CuBi [Pmma]; linear response in PBEsol; electron-phonon coupling λ: 0.57
Mg$_3$Ti$_2$AlB$_{12}$ (magnesium titanium aluminum boride) [P6mm], spin-orbit: if heavy; linear response in r2SCAN; electron-phonon coupling λ: 0.35
GeInTe$_2$ [R-3m]; linear response in PBEsol; electron-phonon coupling λ: 0.84
Ta$_4$N$_5$ (tantalum nitride) [I4/m]; linear response in PBEsol; electron-phonon coupling λ: 0.69
Li2PdH3 [Immm]; linear response in PBEsol; electron-phonon coupling λ: 0.70
H$_2$N$_6$Zr$_7$ [R-3m]; linear response in r2SCAN; electron-phonon coupling λ: 0.69
V$_3$B$_8$ (vanadium boride) [Fmmm], spin-orbit: if heavy; linear response in r2SCAN; electron-phonon coupling λ: 0.35
NOTi$_3$ [Imm2], spin-orbit: if heavy; linear response in r2SCAN; electron-phonon coupling λ: 0.69